compound & space group & method & result \\
\hline
Cu2Hg2SiSe5 & C2221, No. 20 & r²SCAN+rVV10 & cell volume 2800 Å³; number of formula units Z 12 \\
Cd5HgS6 & P1, No. 1 & rVV10 & cell volume (12 atoms) 276.0 Å³ \\
In6GaN7 & R3m & SevenNet-0 (machine-learned potential) & cell volume (hexagonal axes) 652.7 Å³; number of atoms in the cell 42 \\
Cu3AgIn5 & I-4m2, No. 119 & MS2 & cell volume 352.9 Å³; number of formula units Z 2 \\
Ga2PAs & F-43m & MACE-MPA-0 (machine-learned potential) & cell volume (64 atoms) 1421 Å³; volume per atom 22.21 Å³ \\
orthopyroxene MgGeO3 & - & DFT (LDA) & cell volume (80 atoms) 873.6 Å³ \\
Ca2Ge & Pnma & DFT (r2SCAN) & cell volume (12 atoms) 333.5 Å³ \\
Mn4Fe3Al & C2/m, No. 12 & DFT (r2SCAN) & cell volume (Z = 2) 209.1 Å³ \\